{"formula": "NiMn5S8", "sg": "F-43m", "xc": "r²SCAN", "shear modulus [GPa]": 26.7, "Young's modulus [GPa]": 71.6, "Poisson ratio": 0.34, "density [g/cm³]": 3.94, "hydrostatic bulk modulus [GPa]": 73.8, "universal anisotropy index": 1.2}
{"formula": "Cu2AuGeSe4", "sg": "I-42m, No. 121", "xc": "r²SCAN", "remark": "metallic, and in good metals electrons carry most of the heat", "bulk over shear modulus": 3.48, "longitudinal sound speed [km/s]": 3.82, "transverse sound speed [km/s]": 1.74, "mean sound speed [km/s]": 1.96, "Debye temperature [K]": 208, "minimum lattice thermal conductivity [W/(m K)]": 0.51}
{"formula": "CaPdBN", "sg": "P4/nmm, No. 129", "xc": "GGA-PBEsol", "formation energy [eV per atom]": -0.99}
{"formula": "CsIn4I5", "sg": "C2/m", "xc": "r2SCAN+rVV10", "theoretical band gap [eV]": 1.91}
{"formula": "Ca2Cu4ZnSi3 (calcium copper zinc silicide)", "sg": "P-4m2, No. 115", "xc": "r²SCAN", "interband ε2 (0.5 eV)": 74, "interband ε2 (0.75 eV)": 35, "interband ε2 (1 eV)": 24, "interband ε2 (1.25 eV)": 18, "interband ε2 (1.5 eV)": 16, "interband ε2 (2 eV)": 10}
{"formula": "Zr-Cu-Zn compound ZrCuZn2", "sg": "Cmcm, No. 63", "xc": "r²SCAN", "states at the Fermi level [per eV per atom]": 0.49}
{"formula": "Sc-Hf-Pd compound Sc3HfPd4", "sg": "R-3m, No. 166", "case": "(11-20) facet, thickness t = 9.3 Å", "xc": "GGA-PBEsol", "work function [eV]": 3.59}
{"formula": "Co6ZnGa5", "sg": "Cmmm", "xc": "r²SCAN", "mean Bader charge (Co) [e]": -0.29, "mean Bader charge (Zn) [e]": 0.25, "mean Bader charge (Ga) [e]": 0.30}
{"formula": "SrAgAsO4", "sg": "Pnma, No. 62", "xc": "HSE", "theoretical band gap [eV]": 3.20}
{"formula": "ZnV2O4 (zinc vanadium oxide)", "sg": "Fd-3m, No. 227", "case": "temperature: 300", "xc": "Boltzmann equation in PET-OMat, on a structure that the potential relaxed and DFT didn't", "share of the lattice thermal conductivity that is tunnelling between modes at 300 K by the Boltzmann equation in a learned potential [%]": 4.26, "share of the heat-carrying phonons' scattering that is by four-phonon collisions at 300 K by the Boltzmann equation in a learned potential [%]": 5.0, "free path beyond which half of the heat is carried at 300 K by the Boltzmann equation in a learned potential [nm]": 67.6, "lattice thermal conductivity along a at 300 K by the Boltzmann equation in a learned potential [W/(m K)]": 17.29, "lattice thermal conductivity along b at 300 K by the Boltzmann equation in a learned potential [W/(m K)]": 17.29, "lattice thermal conductivity along c at 300 K by the Boltzmann equation in a learned potential [W/(m K)]": 17.29}
{"formula": "V3Fe4Zn", "sg": "R-3m", "xc": "r²SCAN", "permittivity at 633 nm (ε1)": 3.6, "permittivity at 633 nm (ε2)": 19}
{"formula": "C2H10CdCl4N2", "sg": "P21/c", "xc": "r2SCAN+rVV10", "elastic constant (C11) [GPa]": 38.6, "elastic constant (C12) [GPa]": 26.5, "elastic constant (C13) [GPa]": 22.8, "elastic constant (C22) [GPa]": 40.0, "elastic constant (C23) [GPa]": 23.0, "elastic constant (C33) [GPa]": 39.5}
{"formula": "La2RhPt7P (lanthanum rhodium platinum phosphide)", "sg": "Amm2, No. 38", "xc": "r²SCAN", "elastic constant (C11) [GPa]": 297, "elastic constant (C12) [GPa]": 130, "elastic constant (C13) [GPa]": 130, "elastic constant (C22) [GPa]": 234, "elastic constant (C23) [GPa]": 140, "elastic constant (C33) [GPa]": 265}
{"formula": "Cr3TeI7", "sg": "P3m1", "xc": "r2SCAN+U+rVV10", "effective density of valence states at 300 K [per cm³]": 4.6e+19, "distance to the next valence band of its spin [eV]": 0.01, "distance to the valence top of the other spin [eV]": 0.12}
{"formula": "C30H26Co3O16", "sg": "P-1", "xc": "r2SCAN+rVV10 shifted to the HSE06 gap", "onset of direct absorption at 1 per μm [eV]": 2.95, "theoretical onset above band gap [eV]": 0.02, "onset of direct absorption at 10 per μm [eV]": 3.96, "direct absorption at 589 nm [per μm]": 0.00, "efficiency of an ideal solar cell 0.5 μm thick by direct absorption [%]": 4.6}
{"formula": "BiGaCl6", "sg": "R-3", "xc": "LMBJ", "remark": "doubtful", "hole mass (harmonic mean over directions) [m_e]": 2.086}
{"formula": "Pd-Au compound Pd5Au7", "sg": "C2/m, No. 12", "xc": "r²SCAN", "mean Bader charge (Pd) [e]": 0.07, "mean Bader charge (Au) [e]": -0.05}
{"formula": "GaSb2BAs4", "sg": "P3m1, No. 156", "xc": "HSE", "lowest optical phonon at the zone centre (negative if imaginary) [cm⁻¹]": -25.24}
{"formula": "C14H14O2S2", "sg": "P-1, No. 2", "xc": "r2SCAN+rVV10", "elastic constant (C45) [GPa]": 3.6, "elastic constant (C46) [GPa]": 4.1, "elastic constant (C56) [GPa]": 5.5}
{"formula": "Al2AsP", "sg": "P-4m2", "case": "interstitial P", "xc": "r2SCAN with HSE06 band edges", "zero phonon line (hole capture at charge 0) [eV]": 0.97, "relaxation energy (hole capture at charge 0) [eV]": 0.80, "mean phonon energy (hole capture at charge 0) [meV]": 16, "lower bound on the Huang Rhys factor (hole capture at charge 0)": 49.9, "classical barrier to nonradiative capture (hole capture at charge 0) [eV]": 0.01}
{"formula": "Mn-Zn-In compound Mn2ZnIn", "sg": "P4/mmm, No. 123", "xc": "r²SCAN", "remark": "metallic, and in good metals electrons carry most of the heat", "bulk over shear modulus": 1.73, "longitudinal sound speed [km/s]": 4.37, "transverse sound speed [km/s]": 2.50, "mean sound speed [km/s]": 2.78, "Debye temperature [K]": 325, "minimum lattice thermal conductivity [W/(m K)]": 0.81}
{"formula": "YPS4", "sg": "I41/acd, No. 142", "case": "Y interstitial", "xc": "r2SCAN with HSE06 band edges", "remark": "further charges may be stable", "transition level above valence band (+3/+1) [eV]": 1.84, "transition level below conduction band (+3/+1) [eV]": 1.37}
{"formula": "Ag2HgSnTe2S2", "sg": "C2", "case": "holes", "xc": "r2SCAN with spin–orbit coupling", "remark": "The undoped crystal's own electrons and holes change the coefficient by 10 μV/K or more up to 10¹⁸ per cm³ at 300 K, up to 10¹⁹ at 600 K and up to 10²⁰ at 900 K, and the second set's often at heavier doping and lower temperature too. Those values, of which some even have their sign reversed, hang on the gap, and on giving electrons and holes the same relaxation time. r2SCAN usually makes a gap too narrow. HSE06 gives these bands a gap of 0.58 eV", "highest power factor over relaxation time (300 K) [×10¹⁰ W/(m K² s)]": 14, "highest power factor over relaxation time (600 K) [×10¹⁰ W/(m K² s)]": 36, "highest power factor over relaxation time (900 K) [×10¹⁰ W/(m K² s)]": 53}
{"formula": "SnSeS", "sg": "P63mc, No. 186", "xc": "r2SCAN+rVV10", "electron density of states mass [m_e]": 0.82, "effective density of conduction states at 300 K [per cm³]": 1.9e+19, "distance to the next conduction band [eV]": 0.33, "hole mass [m_e]": 1.5, "hole density of states mass [m_e]": 5.9, "effective density of valence states at 300 K [per cm³]": 3.6e+20}